Calculated properties

Formula, Space group, System, Theory, Atomic volume [Å³/atom]
MnGe2, P4/mmm, spins alternating (110) planes, DFT-PBEsol, 14.4